{"formula": "Hf3InN4", "sg": "Pm-3m", "xc": "r²SCAN", "cell volume V (8 atoms) [Å³]": 95.36, "volume per atom [Å³]": 11.92}
{"formula": "ScNi₄Ga", "sg": "F4̄3m", "xc": "HSE06", "unit-cell volume (Z = 4) [Å³]": 302.3, "volume per atom [Å³]": 12.60}
{"formula": "Al₂SiTe", "sg": "I4̄2d", "xc": "PBE0", "unit cell volume (16 atoms) [Å³]": 420.9, "volume per atom [Å³]": 26.31}
{"formula": "InB₅P₆", "sg": "Cm", "xc": "PBE", "unit cell volume [Å³]": 331.6, "number of formula units Z": 2, "volume per atom [Å³]": 13.82}
{"formula": "Nb₃AsP₂", "sg": "Fdd2", "xc": "r²SCAN", "unit cell volume (Z = 8) [Å³]": 792.2}
{"formula": "NaRhBr₆", "sg": "R3̄", "xc": "HSE06", "unit cell volume (hexagonal axes) [Å³]": 670.8, "number of formula units Z": 3}
{"formula": "SrPdP", "sg": "P-6m2", "xc": "AM05", "volume of the conventional unit cell (3 atoms) [Å³]": 64.68}
{"formula": "ordered Sr₀.₈Ba₀.₂S", "sg": "I4/mmm", "xc": "mBEEF", "unit cell volume (20 atoms) [Å³]": 585.0, "volume per atom [Å³]": 29.25}
{"formula": "Ca₃IrAl₃Si₂", "sg": "P6̄2m", "xc": "OFR2", "volume of the unit cell [Å³]": 175.6, "number of atoms in the cell": 9}
{"formula": "MgCdHg₂Se₄", "sg": "Fmm2", "xc": "MACE-MPA-0 (machine-learned potential)", "volume of the unit cell [Å³]": 955.5, "number of formula units Z": 4, "volume per atom [Å³]": 29.86}
{"formula": "CuInSTe", "sg": "I212121", "xc": "OFR2", "cell volume V (16 atoms) [Å³]": 399.9}
{"formula": "AgZnSbO4", "sg": "I-4", "xc": "OFR2", "unit cell volume (14 atoms) [Å³]": 221.1}
{"formula": "Li₃ZnAlS₄", "sg": "P2₁", "xc": "r2SCANh", "volume of the unit cell (18 atoms) [Å³]": 333.7, "volume per atom [Å³]": 18.54}
{"formula": "Al", "sg": "R-3m", "xc": "HSE06", "conventional cell volume (hexagonal axes, 9 atoms) [Å³]": 147.9}
{"formula": "CsLuS₂", "sg": "P6₃/mmc", "xc": "r²SCAN", "cell volume [Å³]": 222.0, "number of formula units Z": 2}
{"formula": "Ti3Ru2Pt", "sg": "P4/mmm", "xc": "PBEsol", "conventional cell volume [Å³]": 87.19, "number of atoms in the cell": 6, "volume per atom [Å³]": 14.53}
{"formula": "Sr₃HfTi₂O₉", "sg": "P4/mmm", "xc": "PBE", "conventional cell volume (Z = 1) [Å³]": 194.4, "volume per atom [Å³]": 12.96}
{"formula": "Cu₂ZnGeS₄", "sg": "P1", "xc": "r²SCAN", "unit cell volume (Z = 2) [Å³]": 296.5}
{"formula": "Hf₂TiS₂Se₄", "sg": "P3̄m1", "xc": "rVV10", "volume of the conventional unit cell [Å³]": 212.5, "number of atoms in the cell": 9}
{"formula": "Hg₂Zn₄Se₃Te₃", "sg": "P3m1", "xc": "OFR2", "cell volume [Å³]": 326.5, "number of atoms in the cell": 12, "volume per atom [Å³]": 27.21}
{"formula": "ordered Si₂.₅Ge₀.₅N₄", "sg": "Pm", "xc": "PBE", "cell volume V (14 atoms) [Å³]": 153.2, "volume per atom [Å³]": 10.94}
{"formula": "Y4ThN5", "sg": "I4/m", "xc": "r²SCAN", "unit cell volume (Z = 2) [Å³]": 305.0, "volume per atom [Å³]": 15.25}
{"formula": "RuIn₃", "sg": "P4₂/mnm", "xc": "HSE06", "unit cell volume (Z = 4) [Å³]": 356.6}
{"formula": "PbGe₃S₄", "sg": "Pm", "xc": "r2SCAN+rVV10", "unit-cell volume [Å³]": 176.7, "number of formula units Z": 1}
{"formula": "LaAg(CO₃)₂", "sg": "C2/c", "xc": "HSE06", "unit cell volume (40 atoms) [Å³]": 566.4}
{"formula": "TiO₂(B)", "xc": "r²SCAN", "conventional cell volume [Å³]": 286.8, "number of formula units Z": 8}
{"formula": "RbCN", "sg": "R3m", "xc": "BEEF-vdW", "unit-cell volume (hexagonal axes) [Å³]": 215.9, "number of atoms in the cell": 9}
{"formula": "CuCd₄As₃", "sg": "P6̄m2", "xc": "PBEsol", "unit cell volume (8 atoms) [Å³]": 170.1, "volume per atom [Å³]": 21.26}
{"formula": "Nb₄CoBe", "sg": "C2", "xc": "r²SCAN", "unit cell volume (60 atoms) [Å³]": 908.4, "volume per atom [Å³]": 15.14}
{"formula": "Cu6SnMoSe4S4", "sg": "Imm2", "xc": "r2SCAN50", "volume of the unit cell (32 atoms) [Å³]": 685.8}
{"formula": "Sc₂InGaO₆", "sg": "R3", "xc": "PBEsol", "cell volume V (hexagonal axes) [Å³]": 341.4, "number of formula units Z": 3}
{"formula": "CsTlZrF6", "sg": "P312", "xc": "r²SCAN", "cell volume V (Z = 1) [Å³]": 213.9, "volume per atom [Å³]": 23.77}